{"compound": "BeZnSn2As4", "space_group": "I-4", "method": "HSEsol", "cell volume V (16 atoms) [Å³]": 370.1, "volume per atom [Å³]": 23.13}
{"compound": "vacancy-ordered double perovskite potassium hexaiodotellurate(IV)", "space_group": "P2_1/c", "method": "DFT (PBE)", "cell volume V [Å³]": 820.6, "number of formula units Z": 2}
{"compound": "AgMg(CO3)2", "space_group": "P-1", "method": "DFT (r2SCAN)", "cell volume V [Å³]": 103.6, "number of atoms in the cell": 10, "volume per atom [Å³]": 10.36}
{"compound": "Fe2Co5RuGa8", "space_group": "I4/mmm", "method": "DFT (PBEsol)", "cell volume V (Z = 2) [Å³]": 375.7, "volume per atom [Å³]": 11.74}